Y₆RuBr₁₀ (space group #2)
functional: r2SCAN+rVV10
unit cell volume: 521.9 Å³
number of formula units Z: 1

MgSn₃C (space group #221)
functional: GGA-PBEsol
unit cell volume: 107.1 Å³
number of atoms in the cell: 5
volume per atom: 21.43 Å³

ordered Ga₀.₈Al₀.₂Sb (space group #44)
functional: r2SCAN0
unit cell volume: 568.8 Å³
number of atoms in the cell: 20
volume per atom: 28.44 Å³

In₄GaAs₄Bi (space group #160)
functional: r²SCAN
unit cell volume (hexagonal axes): 875.6 Å³
number of formula units Z: 3
volume per atom: 29.19 Å³

ordered Si₀.₅Ge₀.₅O₂ (space group #82)
functional: GGA-PBEsol
unit cell volume: 184.4 Å³
number of atoms in the cell: 12

NbV₃O₈ (space group #10)
functional: GGA-PBEsol
unit cell volume: 123.2 Å³
number of atoms in the cell: 12

Bi₂O₂Se (space group #139)
functional: MACE-MPA-0 (machine-learned potential)
unit cell volume (10 atoms): 190.6 Å³

HfTiMoAu (space group #99)
functional: GGA-PBEsol
unit cell volume: 68.36 Å³
number of formula units Z: 1

ScNbPd₆ (space group #123)
functional: GGA-PBEsol
unit cell volume: 120.9 Å³
number of formula units Z: 1
volume per atom: 15.11 Å³

YNiAl₄ (space group #63)
functional: r²SCAN
unit cell volume (24 atoms): 409.0 Å³
volume per atom: 17.04 Å³

Sc2RhZn (space group P4/mmm)
functional: PET-OMat-S (machine-learned potential)
unit cell volume (4 atoms): 71.19 Å³
volume per atom: 17.80 Å³

CaZn (space group #62)
functional: HSE
unit cell volume (8 atoms): 220.3 Å³
volume per atom: 27.53 Å³